- Sc4GeSe3 (space group I4/mmm): DFT-r2SCAN net magnetic moment 0.00 μB/atom
- V9O17 (space group P-1): r²SCAN+U net magnetic moment 0.42 μB/atom
- AlMn₃Nb₂ (space group P6₃/mmc): DFT-r2SCAN net magnetic moment 0.00 μB/atom
- V₄O₇F₅ (space group P1): r²SCAN+U net magnetic moment 0.00 μB/atom